Computed values

Th3Sc2N6 in C2/m, monoclinic | DFT-r2SCAN | conventional cell volume: 359.9 Å³ | number of atoms in the cell: 22
BaSF6 in C2, monoclinic | DFT-PBEsol | conventional cell volume (16 atoms): 253.3 Å³ | volume per atom: 15.83 Å³
CrMoN2 in Pmm2 | DFT-PBEsol | conventional cell volume (4 atoms): 35.68 Å³
Au3Ti2Ca in P4/mmm, tetragonal | DFT-PBEsol | conventional cell volume: 111.7 Å³ | number of formula units Z: 1
GaAuCa2 in Fm-3m, cubic | WC | conventional cell volume: 372.2 Å³ | number of atoms in the cell: 16
Gd7Y3Pd6 in P-62m | DFT-r2SCAN | conventional cell volume: 395.0 Å³ | number of formula units Z: 1
Se2S2Cl2 in C2/c, monoclinic | r2SCAN+D4 | conventional cell volume: 708.7 Å³ | number of formula units Z: 4
SnSi6C in Cm, monoclinic | GFN1-xTB (tight binding) | conventional cell volume (16 atoms): 311.7 Å³
MnTi3 in Fm-3m, cubic | DFT-r2SCAN | conventional cell volume (Z = 4): 264.2 Å³ | volume per atom: 16.51 Å³
body-centered cubic nickel | PET-MAD-S 1.6 (machine-learned potential) | conventional cell volume: 20.84 Å³ | number of atoms in the cell: 2
K2SeS4 in C2, monoclinic | HSE06+D3 | conventional cell volume: 1665 Å³ | number of atoms in the cell: 56 | volume per atom: 29.73 Å³
KLa3GeTe3 in I4132 | r2SCAN+rVV10 | conventional cell volume (Z = 8): 2229 Å³